First-principles data

With HSE06, we obtain for NbTeSe4 (C2/c) a computed Eg of 0.0 eV.
Calculations on B2 Fe1 Mo2 (#127) with r2SCAN yield a Mo-projected ⟨ωph⟩ of 222 cm^-1, a Fe-projected ⟨ωph⟩ of 240 cm^-1 and a B-projected ⟨ωph⟩ of 553 cm^-1.
Calculations on I-42d ZnGeAs2(101) on I-42d CuInSe2(101), fit 2 with HSE06 (remark: this method missed its lab check) yield a valence band lineup (ZnGeAs2 measured from CuInSe2) of 0.05 eV and a conduction band lineup (ZnGeAs2 measured from CuInSe2) of 0.36 eV.
With r2SCAN, we obtain for Pd1 Se1 Te1 (#31) a mean atomic volume of 23 Å³ per atom.
Calculations on interstitial H in CsPrS2 (R-3m) with HSE06 (remark: 4f levels left out) yield an E(−/+) - E_VBM of 2.14 eV and an E_CBM - E(−/+) of 0.87 eV.
With r2SCAN+rVV10 shifted to the HSE06 gap, we obtain for C6H7Br2N (#14) an absorption threshold for vertical transitions at α = 1 μm⁻¹ of 3.67 eV, a computed absorption onset relative to the band gap of 0.01 eV, an absorption threshold for vertical transitions at α = 10 μm⁻¹ of 3.72 eV, a direct absorption coefficient at 589 nm of 0.00 per μm and an ideal solar cell efficiency η (thickness L = 0.5 μm, direct absorption) of 0.6 %.
Calculations on Ge2 Pd1 Rh1 (#11) with r2SCAN yield an interband imaginary permittivity ε″ at 0.5 eV of 29, an interband imaginary permittivity ε″ at 0.75 eV of 18, an interband imaginary permittivity ε″ at 1 eV of 21, an interband imaginary permittivity ε″ at 1.25 eV of 24, an interband imaginary permittivity ε″ at 1.5 eV of 24 and an interband imaginary permittivity ε″ at 2 eV of 20.
With r2SCAN+rVV10, we obtain for Br2 Cu1 (#12) (at 300 K) a lattice thermal conductivity along the a axis of 0.98 W/(m K), a lattice contribution to the b-axis thermal conductivity of 7.1 W/(m K) and a κ_lat (c axis) of 0.56 W/(m K).
Calculations on a C vacancy in C4 O4 Ru1 (#72) (site 8j at 0.26 0.94 0) with HSE06 yield an E(−/0) - E_VBM of 1.31 eV, an E_CBM - E(−/0) of 1.80 eV, an E(2−/−) - E_VBM of 2.00 eV and an E_CBM - E(2−/−) of 1.11 eV.
With r2SCAN + spin-orbit coupling, we obtain for n-type conduction in Ge1 Pt1 S2 Se1 (#12) a Seebeck coefficient at 600 K and a carrier concentration of 1e+18 cm⁻³ of -479 μV K⁻¹, a Seebeck coefficient at 600 K and a carrier concentration of 1e+19 cm⁻³ of -285 μV K⁻¹, a Seebeck coefficient at 600 K and a carrier concentration of 1e+20 cm⁻³ of -123 μV K⁻¹ and a Seebeck coefficient at 600 K and a carrier concentration of 1e+21 cm⁻³ of -79 μV K⁻¹.
Calculations on YPd7Ga2 (I4/mmm) with r2SCAN yield a distance between the nearest palladium and gallium atoms of 2.51 Å and a distance between the nearest yttrium and palladium atoms of 2.89 Å.
With r2SCAN, we obtain for Mg2 N2 Sr1 (#164) a mean atomic volume of 14 Å³ per atom.
Calculations on Al1 Ca1 Sr2 (#123) with r2SCAN yield a bare Drude plasma energy of 3.39 eV, an unscreened plasma energy (minimum over polarisation directions) of 3.27 eV, an energy of the lowest plasmon mode of 9.19 eV, a plasmonic FOM (−Re ε/Im ε) at 633 nm of 1.4, a solar absorptance of an opaque sample of 33 % and a visible light transmission (VLT) through a 10 nm film of 60 %.
With r2SCAN+rVV10 shifted to the HSE06 gap, we obtain for Ca2PaScBi4 (P2/m) a refractive index na at 589 nm of 2.93, a refractive index for 589 nm light polarised parallel to the b-axis of 3.57 and a n(589 nm, E ⊥ ab) of 3.51.
With r2SCAN+U, we obtain for a randomly substituted solid solution of In2V0.375Ti0.625O5 (#33) an enthalpy of formation of -2.3 eV/atom.
With HSE06 + spin-orbit coupling, we obtain for n-type conduction in Ba1 In2 Te4 (#66) a Seebeck coefficient at 600 K and a carrier concentration of 1e+18 cm⁻³ of -438 μV K⁻¹, a Seebeck coefficient at 600 K and a carrier concentration of 1e+19 cm⁻³ of -250 μV K⁻¹, a Seebeck coefficient at 600 K and a carrier concentration of 1e+20 cm⁻³ of -125 μV K⁻¹ and a Seebeck coefficient at 600 K and a carrier concentration of 1e+21 cm⁻³ of -46 μV K⁻¹.
Calculations on CaInGe (P3m1) (on the lattice of BaInGe) with WC yield a density of electronic states g(E) within roughly 0.2 eV on either side of the Fermi level of 0.528 states/eV per atom and an average Fermi velocity of 5.089 10⁵ m/s.
Calculations on Rh7 Sn3 (#12) with AM05 (remark: doubtful: it includes the strain energy of another functional's geometry) yield an enthalpy of formation of -0.3 eV/atom.
With LDA, we obtain for a Cu atom occupying a Ni lattice site in Ge2 Ni1 Zr2 (#12) (1 in 6) a density of electronic states g(E) within roughly 0.4 eV on either side of the Fermi level of 0.532 states/eV per atom.
Calculations on As1 Ge1 W1 (#12) with r2SCAN yield a density of states at the Fermi level of 0.11 per eV per atom.
In experiments on Gd2Si2O7 (orthorhombic, type E, Pna21), the density is 5.47 g/cm³. With r2SCAN, we obtain for Gd2Si2O7 (P41212) an energy above the ground-state hull of 12 meV/atom, a cohesive energy per atom of 6.82 eV/atom and a ρ of 5.79 g/cm³.
Calculations on As1 Ni5 Sc1 (#123) with r2SCAN yield a number of electrons in occupied 3d states per Sc atom of 2.0, a scandium 3d band centre (filled states only, Fermi level at zero) of -2.68 eV, a number of electrons in occupied 3d states per Ni atom of 8.9, a nickel 3d band centre (filled states only, Fermi level at zero) of -2.13 eV, a number of electrons in occupied 4s states per As atom of 1.6 and an arsenic 4s band centre (filled states only, Fermi level at zero) of -12.88 eV.
With r2SCAN, we obtain for Cl4 K1 Rb2 Tl1 (#10) an electron band mass of 0.67 mₑ.
With r2SCAN+U, we obtain for the (110) surface of La4NiO8 (Cmmm) an Ead of CO on a metal(loid) cation of -0.39 eV.